Simulation summary

Task: estimate the r2SCAN result for ZrNiSi2 (Immm).
Answer: plasma frequency 2.42 eV, rms Fermi velocity 3.43 ×10⁵ m/s, resistivity times mean free path 31.9 ×10⁻¹⁶ Ω m², lowest plasma frequency 1.86 eV, highest plasma frequency 2.86 eV and resistivity times mean free path along best axis 23.2 ×10⁻¹⁶ Ω m²

Q: What does HISS give for YNi4Ga (Cmmm, #65) (lattice fixed to that of YNi4Si)?
A: The lowest optical phonon at the zone centre (negative if imaginary) is 106.6 cm⁻¹.

Task: estimate the r2SCAN result for ZrIrAl5 (P4/mmm).
Answer: resistivity times mean free path along worst axis 20.1 ×10⁻¹⁶ Ω m²

Q: What does r²SCAN+rVV10 give for PbS (111) (Fm-3m) on La2O2Se (0001) (P-3m1)?
A: The work of separation is 0.399 J/m², the shortest distance across is 3.12 Å and the interface dipole is 0.0988 eV.

Q: What does r2SCAN give for Sr2VN3 (C2/c)?
A: The isochoric specific heat at 298 K is 0.437 J/(g K).

Q: What does r²SCAN shifted to the HSE06 gap give for double perovskite Ba2ScOsO6?
A: The direct absorption at 589 nm is 0.20 per μm and the efficiency of an ideal solar cell 0.5 μm thick by direct absorption is 7.6 %.

Task: estimate the r2SCAN result for MnRhSi (P-62m, #189).
Answer: site moments (Mn) 3.77 μB and site moments (Rh) 0.27 μB

Q: What does r²SCAN with HSE06 band edges give for Pt on AlGaSb2 (001) (remark: this method failed a lab check: a barrier's change between two contacts on one III–V crystal; this method failed a lab check: a barrier's change between two nitrides or other such compounds on Si or Ge)?
A: The electron barrier is 0.59 eV.

Task: estimate the r2SCAN result for Rh2GaB2 (I4/mmm, #139).
Answer: wavelength (dip in reflectance) 570 nm and reflectance (dip in reflectance) 31 %

Q: What does LDA give for Al2NP (Pmn2_1, #31)?
A: The calculated smallest direct gap is 0.209 eV.

Task: estimate the r²SCAN+rVV10 result for Bi2TeSe2 (Immm, #71).
Answer: band centre from the valence band top (filled shells, Te 5p) -1.53 eV, electrons per atom (filled shells, Se 4p) 4.5 and band centre from the valence band top (filled shells, Se 4p) -2.43 eV

Q: What does r2SCAN give for Sc2IrSi2 (P4/mbm, #127)?
A: The volume is 16.5 Å³/atom.